YLaAs (I4/mmm)
functional: r2SCAN+rVV10
imaginary part of the interband dielectric function at 0.5 eV: 54
imaginary part of the interband dielectric function at 0.75 eV: 26
imaginary part of the interband dielectric function at 1 eV: 27
imaginary part of the interband dielectric function at 1.25 eV: 20
imaginary part of the interband dielectric function at 1.5 eV: 13
imaginary part of the interband dielectric function at 2 eV: 10

PtRb3P2 (C2/c)
functional: r2SCAN+rVV10
imaginary part of the interband dielectric function at 3 eV: 4.0
imaginary part of the interband dielectric function at 5 eV: 4.3

InNiMg3 (C2/m)
functional: r2SCAN
imaginary part of the interband dielectric function at 0.5 eV: 71
imaginary part of the interband dielectric function at 0.75 eV: 54
imaginary part of the interband dielectric function at 1 eV: 43
imaginary part of the interband dielectric function at 1.25 eV: 38
imaginary part of the interband dielectric function at 1.5 eV: 30
imaginary part of the interband dielectric function at 2 eV: 19

RuUK2O6 (Fm-3m)
functional: r2SCAN
imaginary part of the interband dielectric function at 3 eV: 3.2
imaginary part of the interband dielectric function at 5 eV: 2.8

ordered Sr0.5Ca0.5MgIn2 (R-3m)
functional: r2SCAN
imaginary part of the interband dielectric function at 3 eV: 8.7
imaginary part of the interband dielectric function at 5 eV: 3.7

AuPd5Y2 (I4/mmm)
functional: r2SCAN
imaginary part of the interband dielectric function at 3 eV: 19
imaginary part of the interband dielectric function at 5 eV: 9.0

Sc3MgS4 (I4/mmm)
functional: r2SCAN
imaginary part of the interband dielectric function at 3 eV: 0.45
imaginary part of the interband dielectric function at 5 eV: 5.6

In2Cu3Pd3 (Pmmm)
functional: r2SCAN
imaginary part of the interband dielectric function at 3 eV: 9.0
imaginary part of the interband dielectric function at 5 eV: 6.2